## CoNiGd₂O₆ (R-3, rhombohedral)
r2SCAN+U results
volume of the conventional unit cell (hexagonal axes): 323.7 Å³
number of formula units Z: 3

## Ti2V3Cr (R-3m)
HSE06 results
volume of the conventional unit cell (hexagonal axes): 255.4 Å³
number of formula units Z: 3
volume per atom: 14.19 Å³

## Ta3Nb4C7 (C2/m)
PBE results
volume of the conventional unit cell: 316.9 Å³
number of formula units Z: 2

## Ni₅Mo (Cmmm, orthorhombic)
EAM (force field) results
volume of the conventional unit cell (Z = 2): 137.7 Å³

## Zn₂Pd₄ScY (R-3m, rhombohedral)
r2SCAN results
volume of the conventional unit cell (hexagonal axes): 408.5 Å³
number of atoms in the cell: 24

## AlB₇N₈ (P-6m2, hexagonal)
PBE+D3(BJ) results
volume of the conventional unit cell: 155.1 Å³
number of atoms in the cell: 16

## cubic SrRuO3 (Pm-3m)
r2SCAN results
volume of the conventional unit cell (5 atoms): 61.47 Å³
volume per atom: 12.29 Å³

## MoW₂O₉ (Cmmm, orthorhombic)
PBEsol results
volume of the conventional unit cell: 359.9 Å³
number of atoms in the cell: 24

## Mg₅CsH₁₁ (P2₁, monoclinic)
r2SCAN+rVV10 results
volume of the conventional unit cell (34 atoms): 416.2 Å³

## CuYKBr₅ (C2/c, monoclinic)
r2SCAN+rVV10 results
volume of the conventional unit cell: 1010 Å³
number of atoms in the cell: 32

## PrZnSbO (P4/nmm)
PBEsol results
volume of the conventional unit cell: 157.4 Å³
number of formula units Z: 2
volume per atom: 19.67 Å³

## Ba5SrTa2N6 (Amm2)
r2SCAN results
volume of the conventional unit cell: 638.9 Å³
number of atoms in the cell: 28